| Compound | Symmetry | Case | Theory | Defect's formation energy in mid-gap, under the growth that favours it [eV] |
|---|---|---|---|---|
| Ge<sub>2</sub>As<sub>2</sub>Se<sub>5</sub> | P-3m1, No. 164 | H at an interstitial site | the study of a defect (r²SCAN+rVV10, against HSE06's band edges) | 0.69 |
| CaPbMgTe3 | C2/m | interstitial H | the study of a defect (r²SCAN, against HSE06's band edges) | 1.89 |
| In<sub>6</sub>S<sub>7</sub> (hexaindium heptasulfide) | P2<sub>1</sub>/m, No. 11 | H at an interstitial site | the study of a defect (r²SCAN, against HSE06's band edges, with one trapped carrier's self-interaction removed) | 1.35 |